DFT results

C1 N4 Th2 in Cmce
functional: DD-r2SCANH with spin-orbit coupling
excess of the least direct gap over the band gap by DD-r2SCANH: 0.11 eV

Be2 N3 Sb1 in Cmc2_1
functional: HSE06
calculated least direct gap: 3.27 eV
density: 5.26 g/cm³
energy above competing phases: 232 meV/atom

Al2 N3 Sc1 in I-4m2
functional: PBEsol
remark: doubtful
hole mass (harmonic mean over directions): 1.757 m_e

Br4 K2 Pt1 in P4/mmm, +2% isotropic strain within the (001) plane
functional: LAK
remark: doubtful
hole mass (harmonic mean over directions): 2.253 m_e

Si3N2H3Cl7 in Cm
functional: r2SCAN+D4
volume: 23.2 Å³ per atom

LuMnC2 in Pnma
functional: a learned potential, quasi-harmonic to first order, on a structure that the potential relaxed and DFT didn't
thermal expansion along c at 300 K by a learned potential: 13.8 10⁻⁶/K

vacancy-ordered double perovskite Cs2TeCl6 in Fm-3m
functional: PET-MAD-S 1.6 (machine-learned potential)
formation energy: -1.55 eV per atom

C6 Cl1 F1 Pb1 in P-1
functional: r2SCAN+rVV10
volume: 14.2 Å³ per atom

Al3 Ga1 Ti1 Zr3 in Pm
functional: MACE-MPA-0 (machine-learned potential)
formation energy: -0.43 eV per atom

Ac1 Na1 Pd4 in F-43m
functional: r²SCAN
formation energy: -0.62 eV per atom

Mg1 Na1 Pt1 Sn1 in F-43m
functional: r²SCAN
density: 8.20 g/cm³
cohesive energy: 3.42 eV/atom
states at Fermi level: 0.313 per eV per atom

Al3Ga33N36 with the Li–O pair defect
functional: HSE06 level and multiphonon plus radiative capture, with detailed balance
DLTS peak temperature: 432 K

Ba incorporated in a 10-nanometer Ga23In13N36 film
functional: VASP (PBE+U)
level above the valence edge: 0.9486 eV
barrier to electron capture: 0.202 eV
log10 of the SRH lifetime: -7.54 s
internal quantum efficiency at 1000 A/cm²: 46.7 %

Al3 Ga4 Sb7 in Cm, As_Sb (site 1 of 7), 1/21 substitution
functional: r²SCAN
substitution energy: -0.56 eV

Mo2 Ti1 in P-3m1
functional: LDA
density of states within about 0.2 eV of the Fermi level: 0.985 states/eV per atom
mean Fermi velocity: 4.155 10⁵ m/s
shear modulus (Hill average): 75.15 GPa
Young's modulus (Hill average): 203.2 GPa
elastic constant C11: 329.0 GPa
elastic constant C12: 171.1 GPa

BaSr2UN4 in Fmm2
functional: HSE06
calculated least direct gap: 2.37 eV